Nb5VRh2 [P-4m2] was studied in r2SCAN meta-GGA, where its interband ε2 at 0.5 eV equals 110, its interband ε2 at 0.75 eV equals 85, its interband ε2 at 1 eV equals 61, its interband ε2 at 1.25 eV equals 56, its interband ε2 at 1.5 eV equals 54 and its interband ε2 at 2 eV equals 39.